tetragonal diiron boride by optB88-vdW -> volume of the conventional unit cell 107.8 Å³, number of atoms in the cell 12
Ga2Al2P3Sb [C2] by HSE06 -> volume of the conventional unit cell 357.8 Å³, number of atoms in the cell 16, volume per atom 22.36 Å³
chalcopyrite BeSiAs2 [I-42d] by HSE06 -> volume of the conventional unit cell (Z = 4) 301.8 Å³
indium disilicate [C2/m] by PET-OMat-S (machine-learned potential) -> volume of the conventional unit cell (22 atoms) 273.3 Å³, volume per atom 12.42 Å³